Computed values

Within RPBE, the (131) TiAlSi surface [Cmcm] (slab: large) is found to have a RPBE E_ad(OH) of -1.254 eV.